Simulation summary

formula  symmetry  case  functional  result
TiGeO4  Cmmm  (110) surface plane  r2SCAN  γ_surf 1.05 J/m^2
RbY2TlSe4  P-6m2  -  HSE06  calculated electronic band gap 2.46 eV